Simulation summary

In3P2Sb (F222); vdW-DF-cx; conventional cell volume (24 atoms): 698.7 Å³
rhombohedral Au1 Li1 O6 Ta2 (R3); PBE; conventional cell volume (hexagonal axes, Z = 3): 356.7 Å³
orthorhombic Cu1 Pt1 Sr2 (Amm2); r2SCAN; conventional cell volume (Z = 2): 216.6 Å³
Pb2CGe (R3m); PET-OMat-S (machine-learned potential); conventional cell volume (hexagonal axes, Z = 3): 313.5 Å³